Within rev-vdW-DF2, InSiTe₃ (P3̄1m) is found to have a volume of the conventional unit cell of 311.9 Å³, a number of atoms in the cell of 10 and a volume per atom of 31.19 Å³.

Within DFT (r2SCAN), RbNaZrO₃ (C2/c) is found to have a unit cell volume (24 atoms) of 403.0 Å³ and a volume per atom of 16.79 Å³.

Sb₂Si₂Te₅ (P3̄m1) was studied in r²SCAN+D4, where its volume of the conventional unit cell equals 260.6 Å³ and its number of atoms in the cell equals 9.

Within DFT (r2SCAN), ZnAl (I4₁md) is found to have a unit cell volume (Z = 4) of 130.2 Å³.

HgSn₂Se₃ (I4/mmm) was studied in DFT (PBEsol), where its cell volume equals 301.0 Å³ and its number of atoms in the cell equals 12.

Within PET-OMAD-S (machine-learned potential), TiCu (Pnma) is found to have a cell volume V (Z = 4) of 110.3 Å³.

Within DFT (PBE), Cu₂SeTe (P6̄m2) is found to have a cell volume V of 76.34 Å³ and a number of formula units Z of 1.

Hf₇N (R3̄) was studied in DFT (r2SCAN), where its volume of the conventional unit cell (hexagonal axes, 24 atoms) equals 479.8 Å³.

Within DFT (PBE), MnZn₄S₅ (P6₃mc) is found to have a conventional cell volume of 411.0 Å³ and a number of formula units Z of 2.

Ta₂Al₃Ti₂ (R3̄m) was studied in OFR2, where its unit-cell volume (hexagonal axes) equals 340.2 Å³, its number of formula units Z equals 3 and its volume per atom equals 16.20 Å³.

Within DFT (r2SCAN), Mg₃Pd₄In (I4/mmm) is found to have a unit cell volume (Z = 2) of 258.6 Å³.

PtVTe₄ (C2/m) was studied in r²SCAN+rVV10, where its unit cell volume (12 atoms) equals 322.8 Å³.

Within r²SCAN+U, Cu₃AuO₂ (I4₁32) is found to have a conventional cell volume of 676.3 Å³ and a number of formula units Z of 8.

Within DFT (r2SCAN), Ag₂CuGeS₄ (I4̄) is found to have a cell volume V of 331.8 Å³ and a number of atoms in the cell of 16.

Within DFT (r2SCAN), Hf₃NbCN₃ (Pm3̄m) is found to have a unit cell volume (Z = 1) of 92.77 Å³ and a volume per atom of 11.60 Å³.

Within DFT (r2SCAN), Al₉O₁₂(AsO₄) (P3) is found to have a volume of the conventional unit cell (Z = 1) of 262.6 Å³.

Within r²SCAN+rVV10, ScGe₃As₅ (P2₁/m) is found to have a cell volume V of 438.7 Å³ and a number of atoms in the cell of 18.

Within PET-OMat-S (machine-learned potential), Ba₃SrTiCoO₈ (Amm2) is found to have a unit cell volume of 419.3 Å³ and a number of formula units Z of 2.

L10 NiFe was studied in EAM (force field), where its cell volume equals 20.64 Å³ and its number of atoms in the cell equals 2.

Mg₂Cd₃SeTe₄ (Cm) was studied in DFT (PBE), where its cell volume equals 679.5 Å³, its number of atoms in the cell equals 20 and its volume per atom equals 33.97 Å³.

Within DFT (r2SCAN), Y₂Pd₄CuP₃ (P4̄m2) is found to have a conventional cell volume of 167.4 Å³ and a number of atoms in the cell of 10.

Within SevenNet-l3i5 (machine-learned potential), Mn₃Pt (Pm3̄m) (remark: not the ground state) is found to have a conventional cell volume (Z = 1) of 49.51 Å³ and a volume per atom of 12.38 Å³.

Zr₆PbBi (Pm3̄) was studied in DFT (PBEsol), where its unit cell volume equals 177.2 Å³ and its number of atoms in the cell equals 8.

Sr₂HfTiO₆ (I4/m) was studied in PET-MAD-S 1.6+D3(BJ) (machine-learned potential), where its unit cell volume equals 253.1 Å³, its number of formula units Z equals 2 and its volume per atom equals 12.65 Å³.